Computed values

compound	space group	functional	remark	magnetic moment per formula unit [μB]
Al3 La12 N6 Th1	#123	r2SCAN meta-GGA	-	0.00
Gd1 Pt4 Si2	#65	DFT (PBE)	-	0.00
Cl6 Fe1 Ru1	#146	rev-vdW-DF2	another spin order may be lower	3.98
I6 Mn1 Zr1	#163	r²SCAN+U+rVV10	-	0.00
Lu1 Ni2 Sn1 Y1	#59	r2SCAN meta-GGA	-	0.00
Li<sub>4</sub>Fe(P<sub>3</sub>O<sub>9</sub>)<sub>2</sub>·4H<sub>2</sub>O	#2	r²SCAN+U	the magnetic order is undecided	4.00
Ta3S4	P63/m	r2SCAN meta-GGA	-	0.00
B3 Li2 N3 O1	#25	r2SCAN meta-GGA	-	0.00
Cs1 Ga1 Pt1	#129	DFT (PBE)	-	0.00
F8 K2 Pb1 Rb1	#10	r2SCAN meta-GGA	-	0.00
Cu1 F7 O1 Sn1	#99	r²SCAN+rVV10	-	2.87
Be3 In2 O18 Si6	#192	r2SCAN meta-GGA	-	0.00
pseudocubic Si<sub>3</sub>P<sub>4</sub>	#215	r2SCAN meta-GGA	-	0.00
Be1 Li6 Si2	#187	r2SCAN meta-GGA	-	0.00
H1 Li1 Pd1	#99	r2SCAN meta-GGA	-	0.00
Cl4 S2 Se8	#1	r²SCAN+rVV10	-	0.00
Al1 Nb8 O48 Sb7 Ti8	#1	r²SCANh	-	0.00
Cs2NiP2	Cmcm	r2SCAN meta-GGA	-	0.00
Dy1 Ga2 Lu1 Zn2	#156	r2SCAN meta-GGA	4f moments left out	0.00
Cu1 In1 Pr1	#189	r2SCAN meta-GGA	4f moments left out	0.00
Mn2 O3	#2	r²SCAN+U	-	0.00
Al1 C3 Cr2 Hf2	#194	DFT (PBEsol)	another spin order may be lower	3.04
Au2 F3 Ta1	#166	r2SCAN meta-GGA	-	0.00
Lu6 Os3 Y1	#99	r2SCAN meta-GGA	-	0.00